Computed values

ScAl3 intermetallic in R-3m, #166; HSE06; computed band gap: 0.00 eV
NbSeSBr2 in P-1, #2; r²SCAN+rVV10; energy above hull: 2 meV/atom; cohesive energy: 4.06 eV/atom; density: 4.76 g/cm³
Mg6Cu2In intermetallic in Immm, #71; r²SCAN; colour CIELAB (L*): 93; colour CIELAB (a*): -1; colour CIELAB (b*): 1; colour CIELAB (C*): 1
Sr4Pt2Al3 intermetallic in C2/m, #12; r²SCAN; volume: 27.9 Å³ per atom
Pd(100) contact to 1L InSe; r²SCAN+rVV10; unrelaxed work of separation: 1.38 J/m²; spacing: 2.12 Å; work function of the contact: 5.15 eV; change of vacuum level on adding the sheet: -0.410 eV
m-ZrO2, complex of a Cl-on-O substitution and a C-on-O substitution; r²SCAN (remark: the host may rearrange around C_O–Cl_O(+7); C_O–Cl_O(+7) may not be converged; a level of C_O–Cl_O may be missing); transition level above valence band (+7/+4): 1.66 eV
fergusonite TmNbO4; r²SCAN (remark: 4f levels left out); energy above hull: 0.0 meV/atom; density: 7.61 g/cm³
LuRhPtAu intermetallic in Pmmm, #47, on the lattice of ScRhPtAu; LDA; density of states within about 0.2 eV of the Fermi level: 0.761 states/eV per atom; mean Fermi velocity: 3.409 10⁵ m/s
Ni3Sn4(100) grown on Ta3B2(100); r²SCAN+rVV10; work of separation: 3.82 J/m²; shortest distance across: 1.97 Å; contact potential: 0.946 eV
potassium dysprosium telluride (KDyTe2) in R-3m, #166, (10-11) surface; r²SCAN; surface energy: 0.44 J/m²
lead bismuth oxide (PbBi6O12) in R-3, #148; r²SCAN; site moments (Bi): 0.03 μB
palladium tin telluride (PdSnTe4) in P2/m, #10; r²SCAN+rVV10; reflectance (450 nm): 69 %; reflectance (550 nm): 75 %; reflectance (633 nm): 75 %; reflectance (650 nm): 75 %
BaSr2Al5 in P63/mmc; r²SCAN; reflectance (450 nm): 50 %; reflectance (550 nm): 54 %; reflectance (633 nm): 56 %; reflectance (650 nm): 56 %
RhPt7 intermetallic in Fm-3m, #225; r²SCAN; colour CIELAB (L*): 90; colour CIELAB (a*): -1; colour CIELAB (b*): 3; colour CIELAB (C*): 3
NaVO2F2 in P21, #4, n-type conduction; HSE06 with spin–orbit coupling; Seebeck coefficient at 300 K (doping 1e+18 per cm³): -766 μV/K; Seebeck coefficient at 300 K (doping 1e+19 per cm³): -568 μV/K; Seebeck coefficient at 300 K (doping 1e+20 per cm³): -370 μV/K; Seebeck coefficient at 300 K (doping 1e+21 per cm³): -173 μV/K
LaCoZr2N4 in Cmcm; r²SCAN; states at the Fermi level: 0.17 per eV per atom
mercury beryllium selenide (HgBeSe2) in I-42d, #122; r²SCAN; bulk modulus: 63 GPa
glassy Si40N40O20, Bi-on-Si substitution, mean over sites; HSE06 (remark: this method failed its lab check in oxides; a learned potential made the glass); transition level above valence band (+1/-1): 1.17 eV; transition level below conduction band (+1/-1): 3.51 eV
barium zinc vanadium oxide (BaZnV2O7) in P21/c, #14; r²SCAN shifted to the HSE06 gap; refractive index at long wavelengths: 1.99; electronic permittivity: 3.98; refractive index at 589 nm: 2.05; birefringence at long wavelengths: 0.092; birefringence at 589 nm: 0.106; Abbe number: 27
B2 TmTl(110) surface, terminated by TmTl over TmTl; r²SCAN; outer atoms move out from slab middle (Tm): -0.01 Å; outer atoms move out from slab middle (Tl): 0.19 Å
Cs2Pt(BrO3)6 in R-3, #148; HSE06; computed band gap: 4.21 eV
tantalum palladium sulfide (Ta2PdS5) in C2/m, #12; r²SCAN; wavelength (dip in reflectance): 580 nm; reflectance (dip in reflectance): 29 %
Zr2CuSb3 in P-4m2; r²SCAN; mean interband ε2 from 800 to 2500 nm: 25
Pb2Sn2SeTe3 in R3m, #160, +0.5% biaxial strain in the (0001) plane; PBEsol; lowest optical phonon at the zone centre (negative if imaginary): 30.39 cm⁻¹
Hf2TiSiC4(11-20) surface in P3m1, #156, 8.5 Å film; vdW-DF3-opt1 (remark: doubtful: it includes the strain energy of another functional's geometry); surface energy: 1.78 J/m²
Hg3Te2S in Cmc21, #36; r²SCAN with spin–orbit coupling (remark: The undoped crystal's own electrons and holes change the coefficient by 10 μV/K or more up to 10¹⁹ per cm³ at 300 K, up to 10²⁰ at 600 K and up to 10²⁰ at 900 K, and the second set's often at heavier doping and lower temperature too. Those values, of which some even have their sign reversed, hang on the gap, and on giving electrons and holes the same relaxation time. r2SCAN usually makes a gap too narrow); undoped conductivity over relaxation time (a, 300 K): 0.63 ×10¹⁸ per Ω m s; undoped conductivity over relaxation time (a, 600 K): 1.7 ×10¹⁸ per Ω m s; undoped conductivity over relaxation time (a, 900 K): 3.1 ×10¹⁸ per Ω m s; undoped conductivity over relaxation time (b, 300 K): 0.72 ×10¹⁸ per Ω m s; undoped conductivity over relaxation time (b, 600 K): 1.9 ×10¹⁸ per Ω m s; undoped conductivity over relaxation time (b, 900 K): 3.2 ×10¹⁸ per Ω m s
KInC2O6 in R-3, #148; PBEsol; median energy of the optical transitions: 10.46 eV
BeZnTeS in Pm, #6; SG4 (remark: doubtful); static dielectric constant: 9.9
strontium zirconium oxide (Sr2Zr3O8) in C2/m, #12, Zr vacancy, site 4h at 0 0.26 0.5; r²SCAN with HSE06 band edges (remark: further charges may be stable); zero phonon line (electron capture at charge -2): 2.94 eV
Ta2Pd2GeSi in Pmc21, #26; r²SCAN+D3(BJ)-ATM (remark: doubtful: it includes the strain energy of another functional's geometry); formation energy: -0.54 eV per atom
silver magnesium indium sulfide (Ag2MgInS4) in I-4, #82; r²SCAN; colour CIELAB (L*): 41; colour CIELAB (a*): 1; colour CIELAB (b*): -9; colour CIELAB (C*): 9
Mg6Se5S in C2/m, #12; r²SCAN; volume: 19.9 Å³ per atom